Simulation summary

[DFT-r2SCAN] LiRhH3 (Pm-3m): net Bader charge of hydrogen = -0.29 e